Computed values

We ran HSE06 on amorphous (Y₂O₃)₀.₂₆₉(SiO₂)₀.₅₀₇(Al₂O₃)₀.₂₂₄ (remark: a learned potential made the glass) and found that its calculated Eg including tail states is 5.576 eV.